Calculated properties

PuYRbCl6 (P-31c) was studied in r2SCAN+rVV10, where its electron band mass equals 8.60 m₀.
MnCa2I6 (P-31m) was studied in r2SCAN+rVV10 (remark: doubtful), where its electron band mass equals 1.64 m₀.
KMgCl3·6H2O (C2/c) was studied in DFT (r2SCAN), where its electron band mass equals 0.49 m₀.
GaInS3 (C2/m) was studied in r2SCAN+rVV10, where its electron band mass equals 0.25 m₀.